BaZnO2(10-10)/Ca2SnO4(010) stack by r2SCAN+rVV10 → work of separation per unit area 2.34 J/m², minimum atom–atom distance between film and substrate 2.00 Å, interface dipole barrier -1.59 eV
Ru(0001)/PtSi(011) stack, fit 3 by r2SCAN+rVV10 → work of separation per unit area 3.65 J/m², minimum atom–atom distance between film and substrate 2.26 Å, Φ(Ru) − Φ(PtSi) 0.0257 eV
Os(0001)/Nb2O5(110) interface by r2SCAN+rVV10 (remark: this method failed a lab check: a work of adhesion's change between two substrates) → interface separation energy 1.34 J/m², adhesion work (no more than twice the surface energy of the metal) 1.34 J/m², contact angle 129 °
Cr(110) on ZrO2(111) (baddeleyite structure) by r2SCAN+rVV10 (remark: this method failed a lab check: a work of adhesion's change between two substrates) → interface separation energy 1.86 J/m², adhesion work (no more than twice the surface energy of the metal) 1.86 J/m², contact angle 114 °
BaF2(110)/HfGeO4(112) stack by r2SCAN+rVV10 → work of separation per unit area 0.865 J/m², minimum atom–atom distance between film and substrate 1.83 Å, interface dipole barrier -2.45 eV
I-42m Zr3GeO8(001) on P42/mmc PtS(101) by r2SCAN+rVV10 → work of separation per unit area 0.76 J/m², minimum atom–atom distance between film and substrate 2.21 Å, interface dipole barrier -0.45 eV
ScAlO3(100)/BaSnO3(110) stack by r2SCAN+rVV10 → work of separation per unit area 2.15 J/m², minimum atom–atom distance between film and substrate 1.79 Å, interface dipole barrier 0.65 eV
Tl(0001) on ReB2(10−10) (rhenium diboride structure) by r2SCAN+rVV10 → interface separation energy 2.16 J/m², adhesion work (no more than twice the surface energy of the metal) 0.94 J/m², contact angle 0 °, equilibrium interface separation d_eq 2.40 Å
ilmenite-type CaSnO3(0001)/PbTe(111) stack by r2SCAN+rVV10 → work of separation per unit area 0.760 J/m², minimum atom–atom distance between film and substrate 2.28 Å, interface dipole barrier -2.58 eV
Pnma BiCuS2(001) on Pnma YCuS2(100) by r2SCAN+rVV10 → work of separation per unit area 0.79 J/m², minimum atom–atom distance between film and substrate 2.30 Å, interface dipole barrier 0.05 eV
P42/nmc ZrO2(101) on R-3m Bi2Te2Se(0001) by r2SCAN+rVV10 → work of separation per unit area 0.37 J/m², minimum atom–atom distance between film and substrate 2.99 Å, interface dipole barrier 0.15 eV
Pd3Sn(111)/rhombohedral Al2O3(0001) stack by r2SCAN+rVV10 (remark: this method failed a lab check: work of separation) → work of separation per unit area 1.22 J/m²
Bi2O2S(110)/Cs2ZrCl6(111) stack by r2SCAN+rVV10 → work of separation per unit area 0.37 J/m², minimum atom–atom distance between film and substrate 3.07 Å, interface dipole barrier -0.18 eV
Bi2O2Se(112)/Ag2ZnSiO4(010) stack by r2SCAN+rVV10 → work of separation per unit area 1.26 J/m², minimum atom–atom distance between film and substrate 2.24 Å
P63/mmc TaS2(0001) on Pm-3n V3Si(111) by r2SCAN+rVV10 → work of separation per unit area 2.99 J/m², minimum atom–atom distance between film and substrate 2.32 Å, Φ(TaS2) − Φ(V3Si) 2.20 eV
Pa-3 PdAs2(100) on Fm-3m HfN(100) by r2SCAN+rVV10 → work of separation per unit area 2.09 J/m², minimum atom–atom distance between film and substrate 2.63 Å, Φ(PdAs2) − Φ(HfN) 3.07 eV
Y2BiO2(001)/Ta2Ni(211) stack by r2SCAN+rVV10 → work of separation per unit area 2.78 J/m², minimum atom–atom distance between film and substrate 2.61 Å, Φ(Y2BiO2) − Φ(Ta2Ni) 0.30 eV
CdCl2(0001)/GaAs(111)B stack by r2SCAN+rVV10 → work of separation per unit area 0.213 J/m², minimum atom–atom distance between film and substrate 2.60 Å, interface dipole barrier -0.495 eV
Au(110)/SrCuAs(10-10) stack by r2SCAN+rVV10 (remark: this method failed a lab check: work of separation) → work of separation per unit area 1.86 J/m²
cubic CdS(110)/BaSiO3(001) stack by r2SCAN+rVV10 → work of separation per unit area 0.49 J/m², minimum atom–atom distance between film and substrate 2.21 Å, interface dipole barrier 1.79 eV
body-centered cubic W(110)/Ta5Ge3(211) stack by r2SCAN+rVV10 → work of separation per unit area 4.80 J/m², minimum atom–atom distance between film and substrate 2.45 Å, Φ(W) − Φ(Ta5Ge3) 0.517 eV
NiSb2(101)/AlSb(100) stack, fit 2 by r2SCAN+rVV10 (remark: this method failed a lab check: work of separation) → work of separation per unit area 1.10 J/m²
F-43m AlSb(110) on F-43m ZnTe(110) by r2SCAN+rVV10 → work of separation per unit interface area 1.18 J/m², d_min across the interface 2.59 Å, interface dipole potential step 0.11 eV
AlAs(110)/Ge(110) stack, fit 2 by r2SCAN+rVV10 → work of separation per unit interface area 1.58 J/m², d_min across the interface 2.48 Å, interface dipole potential step -0.02 eV